Computed values

PBEsol gives Ba₃Hf₂TiP₆ [C2/m] a volume of the unit cell (24 atoms) of 551.1 Å³ and a volume per atom of 22.96 Å³.
r²SCAN predicts that CaSc₂Au₃ [P4/mmm] has a volume of the unit cell of 124.0 Å³ and a number of atoms in the cell of 6.